First-principles data

According to r2SCAN meta-GGA, ordered Cd0.2Zn0.8Se (I-4m2, #119) (evaluated at temperature T = 300 K) has a lattice thermal conductivity of 7.5 W/(m K), an isotopically pure lattice thermal conductivity of 7.8 W/(m K), a lattice thermal conductivity in 100 nm grains of 3.9 W/(m K), a lattice thermal diffusivity of 4.5 mm²/s, an isochoric heat capacity of 1.65 MJ/(m³ K) and a heat capacity weighted anharmonic linewidth percent of frequency of 1.3.

According to r2SCAN meta-GGA, HfMgN2 (Pnma, #62) (evaluated at temperature T = 300 K) has a lattice thermal conductivity (a) of 18 W/(m K), a lattice thermal conductivity (b) of 37 W/(m K) and a lattice thermal conductivity (c) of 15 W/(m K).

At the r2SCAN meta-GGA level, InSbO4 (indium antimonate) (Cmmm, #65) (evaluated at temperature T = 600 K) shows a lattice thermal conductivity (a) of 16 W/(m K), a lattice thermal conductivity (b) of 7.8 W/(m K) and a lattice thermal conductivity (c) of 20 W/(m K).

According to r2SCAN meta-GGA, double perovskite TmSr2SbO6 (evaluated at temperature T = 300 K) has a lattice thermal conductivity of 3.7 W/(m K), an isotopically pure lattice thermal conductivity of 3.7 W/(m K), a lattice thermal conductivity in 100 nm grains of 2.6 W/(m K), a lattice thermal diffusivity of 1.5 mm²/s, an isochoric heat capacity of 2.43 MJ/(m³ K) and a heat capacity weighted anharmonic linewidth percent of frequency of 2.5.